First-principles data

At the GGA-PBE level, MnP-type IrSi (Pnma) shows a unit-cell volume (Z = 4) of 114.9 Å³. According to GGA-PBE, Ga₂Co₆NbHfTa₂ (P3m1) has a volume of the unit cell (Z = 1) of 162.8 Å³ and a volume per atom of 13.57 Å³. According to GGA-PBE, PbZrO₃ (lead zirconate) (P4mm) (remark: doubtful) has a volume of the conventional unit cell (5 atoms) of 74.38 Å³. According to r²SCAN, InRuCa₃P₄ (Cc) has a unit cell volume (36 atoms) of 819.4 Å³. According to PET-OMat-S (machine-learned potential), CdAlZn₆Ca₈ (Cmmm) has a unit-cell volume (Z = 2) of 818.8 Å³. At the r²SCAN+rVV10 level, Sn₂PbPo₃ (Immm) shows a unit cell volume of 416.3 Å³ and a number of atoms in the cell of 12. At the GGA-PBE level, Mg₂BaPAs (P4mm) shows a cell volume V of 147.0 Å³ and a number of formula units Z of 1. At the revPBE+D3 level, eta′-Sn₅Cu₆ shows a unit cell volume (44 atoms) of 752.0 Å³ and a volume per atom of 17.09 Å³.